[r2SCAN+rVV10 with HSE06 band edges] orthorhombic C4H7ClN2Na2O4S [Imma], carbon vacancy (V_C), site 8h at 0 0.18 0.28, in equilibrium with the phases into which the crystal would decompose: ΔHf (EF = E_VBM + Eg/2) = 2.50 eV
[r2SCAN with HSE06 band edges] hexagonal Ba3(BO3)P [P6_3/mmc], boron vacancy (V_B), in the growth that favours it most (remark: further charges may be stable): ΔHf (EF = E_VBM + Eg/2) = 5.39 eV
[r2SCAN+rVV10 with HSE06 band edges] tetragonal AgMg2GaTe4 [I-42m], lithium atom occupying a magnesium lattice site (Li_Mg), in the growth that favours it most (remark: further charges may be stable): ΔHf (EF = E_VBM + Eg/2) = 0.06 eV
[r2SCAN with HSE06 band edges] orthorhombic ZnSiAsP [I2_12_12_1], oxygen atom occupying an arsenic lattice site (O_As), in the growth that favours it most: ΔHf (EF = E_VBM + Eg/2) = 2.23 eV
[r2SCAN with HSE06 band edges] hexagonal lanthana, interstitial lithium atom (Li_i), in the growth that favours it most (remark: further charges may be stable): ΔHf (EF = E_VBM + Eg/2) = -0.08 eV
[r2SCAN with HSE06 band edges] orthorhombic ZnSnAsP [I2_12_12_1], interstitial hydrogen atom (H_i), in the growth that favours it most: ΔHf (EF = E_VBM + Eg/2) = 1.43 eV
[r2SCAN with HSE06 band edges] mazorite (barium orthophosphate), interstitial hydrogen atom (H_i), in the growth that favours it most: ΔHf (EF = E_VBM + Eg/2) = 1.42 eV
[r2SCAN+rVV10 with HSE06 band edges] trigonal SrZn2Sb2 [P-3m1], zinc interstitial (Zn_i), in the growth that favours it most (remark: further charges may be stable): ΔHf (EF = E_VBM + Eg/2) = 1.63 eV